Simulation summary

Crystal & Method & Remark & Result \\
\hline
La0.5Bi0.5Ga0.5Sc0.5O3/SrTiO3 on SrTiO3(001) & a dielectric-dependent hybrid with spin–orbit coupling & - & VBM of La0.5Bi0.5Ga0.5Sc0.5O3 relative to SrTiO3 0.465 eV; computed band gap Eg of La0.5Bi0.5Ga0.5Sc0.5O3 3.793 eV; computed band gap Eg of SrTiO3 3.447 eV \\
Al0.1875Ga0.8125N/Al0.9375Ga0.0625N on Al0.1875Ga0.8125N(0001) & HSE06 with spin–orbit coupling & this method failed a lab check: barrier for holes & VBM of Al0.1875Ga0.8125N relative to Al0.9375Ga0.0625N 0.404 eV \\
junction between AlAsSb (Sb fraction 0.625) and CdS0.5Se0.4375Te0.0625, strained to InP (110) & HSE06 with spin–orbit coupling & - & VBM of AlAs0.375Sb0.625 relative to CdS0.5Se0.4375Te0.0625 1.202 eV; computed band gap Eg of AlAs0.375Sb0.625 1.280 eV; computed band gap Eg of CdS0.5Se0.4375Te0.0625 1.555 eV \\
junction between Zn0.8125Mg0.1875S0.0625Se0.9375 and GeSn (Sn fraction 0.0625), strained to GaAs (110) & HSE06 with spin–orbit coupling & - & VBM of Zn0.8125Mg0.1875S0.0625Se0.9375 relative to Ge0.9375Sn0.0625 -1.857 eV; computed band gap Eg of Zn0.8125Mg0.1875S0.0625Se0.9375 2.538 eV; computed band gap Eg of Ge0.9375Sn0.0625 0.483 eV \\
junction between PbZrO3 and LaSc0.25Lu0.75O3, strained to LaSc0.25Lu0.75O3 (001) & a dielectric-dependent hybrid with spin–orbit coupling & - & VBM of PbZrO3 relative to LaSc0.25Lu0.75O3 0.418 eV; computed band gap Eg of PbZrO3 3.372 eV; computed band gap Eg of LaSc0.25Lu0.75O3 6.296 eV \\
In0.5Ga0.5As0.0625P0.9375/Zn0.6875Cd0.3125S0.625Se0.375 on Ge(110) & HSE06 with spin–orbit coupling & - & VBM of In0.5Ga0.5As0.0625P0.9375 relative to Zn0.6875Cd0.3125S0.625Se0.375 0.774 eV; computed band gap Eg of In0.5Ga0.5As0.0625P0.9375 1.863 eV; computed band gap Eg of Zn0.6875Cd0.3125S0.625Se0.375 2.335 eV \\
junction between PbHf0.5Ti0.5O3 and LaAl0.5Lu0.5O3, strained to PbHf0.5Ti0.5O3 (001) & a dielectric-dependent hybrid with spin–orbit coupling & - & VBM of PbHf0.5Ti0.5O3 relative to LaAl0.5Lu0.5O3 0.757 eV; computed band gap Eg of PbHf0.5Ti0.5O3 3.279 eV; computed band gap Eg of LaAl0.5Lu0.5O3 6.440 eV \\
junction between β-(Al0.625Ga0.375)2O3 and β-Al1.25In0.25Ga0.5O3, strained to β-(Al0.625Ga0.375)2O3 (001) & a dielectric-dependent hybrid with spin–orbit coupling & this method failed a lab check: barrier for holes & VBM of β-(Al0.625Ga0.375)2O3 relative to β-Al1.25In0.25Ga0.5O3 -0.055 eV \\